Computed values

## CaMg5Bi4 (P-3m1, #164)
HSE06 + spin-orbit coupling results
thermopower of the undoped material at room temperature assuming DOS-proportional scattering: 33 μV K⁻¹

## FeGe2 (I4/mcm, #140)
SevenNet-0 (machine-learned potential) results
lowest ω_opt(Γ) (< 0 if imaginary): -57.77 1/cm

## EuPdSn (Pnma)
DFT-r2SCAN results
mean net atomic charge of Eu from Bader analysis: 1.30 e
mean net atomic charge of Pd from Bader analysis: -1.07 e
mean net atomic charge of Sn from Bader analysis: -0.23 e

## Y5Te3 (P63/mcm, #193)
r2SCAN+rVV10 results
ρλ along the worst axis: 39.7 ×10⁻¹⁶ Ω m²

## AgBiI4 (100) surface (P2/c, #13)
r2SCAN+D4 results
valence band maximum below the vacuum level: 6.20 eV
lab value: AgBiI4 (cubic, Fd-3m): surface ionisation energy 6.3 eV (film, UPS)

## Zr2Pd2InBi (I-42d, #122), p-type conduction
r2SCAN + spin-orbit coupling results
remark: The undoped crystal's own electrons and holes change the coefficient by 10 μV/K or more up to 10¹⁹ per cm³ at 600 K and up to 10²⁰ at 900 K, and the second set's often at heavier doping and lower temperature too. Those values, of which some even have their sign reversed, hang on the gap, and on giving electrons and holes the same relaxation time. HSE06 gives these bands a gap of 0.56 eV
thermoelectric power (TEP) at 900 K with doping of 1e+18 per cubic centimetre: -110 μV K⁻¹
thermoelectric power (TEP) at 900 K with doping of 1e+19 per cubic centimetre: -15 μV K⁻¹
thermoelectric power (TEP) at 900 K with doping of 1e+20 per cubic centimetre: 297 μV K⁻¹
thermoelectric power (TEP) at 900 K with doping of 1e+21 per cubic centimetre: 161 μV K⁻¹

## BaSc4Si5O17 (P21/m, #11)
r2SCAN shifted to the HSE06 gap results
index of refraction for b-polarized light (589 nm): 1.75
refractive index (589 nm, 9° from c): 1.77
refractive index at 589 nm nearly parallel to a*: 1.78

## NaLaGa4S8 (Fddd, #70), Mg substitutional on Na, at the defect's most favorable μ limit
r2SCAN with HSE06 band edges results
defect formation energy at mid-gap: 0.60 eV

## Sc3In3ZrSe8 (R-3m), Al on Zr's site, in the growth that favours it most
r2SCAN+rVV10 with HSE06 band edges results
defect formation energy at mid-gap: 0.47 eV

## CaRu2P2 (I4/mmm, #139)
PET-OMat-S (machine-learned potential) results
lowest ω_opt(Γ) (< 0 if imaginary): 153.9 1/cm

## CrSnV3Te8 (R3m, #160)
DFT-HSE06 results
theoretical E_gap: 0.00 eV

## Fe3Rh2Pt (P4/mmm)
DFT-r2SCAN results
electronic DOS at the Fermi energy: 0.52 per eV per atom

## YVB4 (Pbam)
DFT-r2SCAN results
B–B nearest-neighbor distance: 1.76 angstrom
NN V–B separation: 2.28 angstrom
NN Y–B separation: 2.63 angstrom

## SrY2GeN4 (Cmcm), electrons
HSE06 + spin-orbit coupling results
thermoelectric power (TEP) at 600 K with doping of 1e+18 per cubic centimetre: -496 μV K⁻¹
thermoelectric power (TEP) at 600 K with doping of 1e+19 per cubic centimetre: -301 μV K⁻¹
thermoelectric power (TEP) at 600 K with doping of 1e+20 per cubic centimetre: -130 μV K⁻¹

## Rh2Cu3 (R-3m, #166)
DFT (LDA) results
remark: doubtful
formation enthalpy: 0.33 eV per atom

## YBS3 (P21/c, #14), conduction-band electrons
HSE06 + spin-orbit coupling results
thermoelectric power (TEP) at 900 K with doping of 1e+18 per cubic centimetre: -723 μV K⁻¹
thermoelectric power (TEP) at 900 K with doping of 1e+19 per cubic centimetre: -525 μV K⁻¹
thermoelectric power (TEP) at 900 K with doping of 1e+20 per cubic centimetre: -328 μV K⁻¹
thermoelectric power (TEP) at 900 K with doping of 1e+21 per cubic centimetre: -142 μV K⁻¹